First-principles data

1. hexagonal TiB2: DFT-PBEsol DOS within ~0.4 eV of EF 0.128 states/eV per atom